matlockite-type BaFI
functional: GGA-PBEsol
cell volume: 168.0 Å³
number of atoms in the cell: 6

CaMg₂Sb₂ [P-3m1]
functional: DFT-LDA
cell volume (5 atoms): 135.5 Å³
volume per atom: 27.09 Å³

chalcopyrite MgSiAs₂ [I-42d]
functional: HSE06 hybrid DFT
cell volume: 374.4 Å³
number of formula units Z: 4
volume per atom: 23.40 Å³

NaSnS₂ [R-3m]
functional: SevenNet-l3i5 (machine-learned potential)
cell volume (hexagonal axes, 12 atoms): 272.1 Å³

Pb(OH)₂ [Fdd2]
functional: r²SCAN+rVV10
cell volume (40 atoms): 501.6 Å³
volume per atom: 12.54 Å³

HfFe4Pd [F-43m]
functional: GGA-PBEsol
cell volume (Z = 4): 308.9 Å³

Mg₂Ga [P4/nmm]
functional: r2SCAN meta-GGA
cell volume (6 atoms): 123.3 Å³

CaPt4Tl [F-43m]
functional: r2SCAN meta-GGA
cell volume (24 atoms): 445.9 Å³